{"formula": "ZrGeTe", "sg": "P4/nmm", "xc": "r2SCAN", "cell volume (6 atoms) [Å³]": 143.2}